Computed values

Q: What does DFT-r2SCAN give for SbB3O6 (C2)?
A: The cell volume V is 220.8 Å³, the number of atoms in the cell is 20 and the volume per atom is 11.04 Å³.

Task: estimate the DFT-r2SCAN result for PuTmK₂O₆ (Fm3̄m, no. 225).
Answer: cell volume 594.4 Å³ and number of atoms in the cell 40

Q: What does DFT-PBE give for Zn₅SeTe₄ (I4̄, no. 82)?
A: The volume of the conventional unit cell is 585.8 Å³ and the number of formula units Z is 2.

Task: estimate the DFT (LDA) result for hexagonal close-packed ruthenium metal.
Answer: volume of the unit cell 26.06 Å³ and number of atoms in the cell 2

Task: estimate the DFT-r2SCAN result for Ti2Ni2GeSi (P-4m2).
Answer: unit-cell volume 86.88 Å³ and number of formula units Z 1

Task: estimate the MS-PBEl result for PdRh₅ (P4/mmm, no. 123).
Answer: cell volume V 82.99 Å³ and number of atoms in the cell 6

Q: What does PBE+D3(BJ) give for Al₂TeSe (R3m, no. 160)?
A: The volume of the conventional unit cell (hexagonal axes) is 327.7 Å³ and the number of formula units Z is 3.

Task: estimate the r²SCAN+rVV10 result for Ta₂HgS₄ (P2/c, no. 13).
Answer: cell volume 288.5 Å³ and number of atoms in the cell 14

Task: estimate the DFT-PBEsol result for PbZnAc₂ (Fm3̄m, no. 225).
Answer: cell volume 506.6 Å³ and number of atoms in the cell 16

Task: estimate the DFT-r2SCAN result for NiPdGeSi (Pm, no. 6).
Answer: volume of the conventional unit cell (8 atoms) 112.1 Å³

Task: estimate the GFN1-xTB (tight binding) result for AlGa₅P₅As (Cm, no. 8).
Answer: unit-cell volume (Z = 2) 567.5 Å³ and volume per atom 23.64 Å³

Q: What does DFT-PBEsol give for AuLaBaTe₃ (P2₁/m, no. 11)?
A: The unit-cell volume (Z = 2) is 407.8 Å³.